First-principles data

compound & method & cohesive energy correction ΔE_coh from diffusion quantum Monte Carlo [eV atom⁻¹] \\
\hline
trigonal I3Sb & diffusion Monte Carlo on cohesion (with LDA's fixed nodes, against r²SCAN+rVV10) & -0.20 \\